Computed values

GGA-PBEsol predicts that RbCsGeBr3Cl (I4mm) (remark: doubtful: the cell and its end members may not have kept one structure) has a ΔE_mix vs. I4mm CsRbGeBr4 and I4mm CsRbGeCl4 of 11.82 meV atom⁻¹.